r2SCAN gives Ca2Al4SnGe (Cmmm) a formation energy of -0.2 eV per atom. r2SCAN predicts that a neutral missing Hf atom (VHf) in dihafnium silicide (I4/mcm) (Hf-rich conditions) has a unrelaxed formation energy of 4.87 eV. r2SCAN+U predicts that RbMnP2O7 (P21/c) has an elastic constant (C46) of -2.6 GPa. PBEsol gives SnSi3 (Pmmn) a lowest optical phonon at the zone centre (negative if imaginary) of 67.80 cm⁻¹. AM05 gives Ag3NO3S (R3c) a formation energy of -0.3 eV per atom. r2SCAN+U gives LiCoPdO4 (Imma) a formation energy of -1.3 eV per atom. r2SCAN predicts that Li8ReO6 (R-3) has a hole mass (in the ab plane) of 11 m_e and a hole mass (along c) of 4.1 m_e. r2SCAN gives Ni8AlAs2 (Immm) a mean Bader charge (Ni) of -0.20 e, a mean Bader charge (Al) of 2.03 e and a mean Bader charge (As) of -0.21 e. HSE06 gives HfZr2Cu (P4/mmm) (remark: doubtful: it includes the strain energy of another functional's geometry) a formation energy of -0.1 eV per atom. As measured, CuAu (tetra-auricupride, P4/mmm) has a density of 15.03 g/cm³. r2SCAN predicts that tetra-auricupride (CuAu) has a density of 14.89 g/cm³, an energy above competing phases of -7 meV/atom, a cohesive energy of 3.71 eV/atom and a states at Fermi level of 0.28 per eV per atom. the study of adsorption in HSE06+D4 (starting from r2SCAN's structures) gives the HfZr5N5(010) surface (C2/m) an adsorption energy of H by HSE06+D4 of -0.82 eV. r2SCAN with HSE06 band edges gives Tl on K's site in KTlO2 (R-3m) (in the growth that favours it most) (remark: further charges may be stable) a formation energy with Fermi level in mid gap of -1.01 eV. r2SCAN+U gives Cs2RbCoF6 (Immm) a field gradient Vzz (Cs) of -0.78 ×10²¹ V/m², a field gradient's asymmetry (Cs) of 0.88, a quadrupole coupling size (Cs) of 0.064 MHz, a highest NQR line (Cs) of 0.013 MHz, a field gradient Vzz (Rb) of -0.55 ×10²¹ V/m² and a field gradient's asymmetry (Rb) of 0.74. HSE06 gives TiTaC2 (P-3m1) a density of states within about 0.4 eV of the Fermi level of 0.200 states/eV per atom. r2SCAN gives Lu5Tl3 (P63/mcm) an interband ε2 (3 eV) of 9.4 and an interband ε2 (5 eV) of 10. r2SCAN gives Zn2Cr7Se3S6 (P-31m) a density of 5.00 g/cm³, an energy above competing phases of 117 meV/atom, a cohesive energy of 3.67 eV/atom and a states at Fermi level of 0.35 per eV per atom.